K3PaSn2O6 in P-3m1
functional: r²SCAN
V/N: 19.1 Å3/atom

Al2MoTi3 in No. 164
functional: r²SCAN
room-temperature resistivity: 60.0 μΩ·cm

Sn2Pb4S3Te3 in No. 156, gallium-for-tin substitution (next to 3 S and 3 Te), 1 of 6 replaced
functional: HSE06
calculated largest Eg near the Fermi energy: 0.386 eV
calculated energy gap between occupied and unoccupied states: 0.000 eV

AgBa2F6 in No. 64
functional: r²SCAN
density ρ: 5.61 g/cc